Mg4Pt2PdZn (R-3m) by PET-OMat-S (machine-learned potential) → unit cell volume (hexagonal axes, Z = 3) 391.9 Å³
Pt2AgGa (P4/mmm) by DFT-r2SCAN → conventional cell volume (Z = 1) 61.44 Å³